Simulation summary

Formula  Symmetry  Functional  Refractive index at 589 nm (along b)  Refractive index at 589 nm (at 33° from a)  Refractive index at 589 nm (at 27° from c)
LaCO  C2/m  r²SCAN shifted to the HSE06 gap  2.03  2.04  2.21